Computed values

Q: What does DFT-r2SCAN give for PtRuS3Si (space group P2_1, #4)?
A: The net magnetic moment μ is 0.00 μ_B/atom.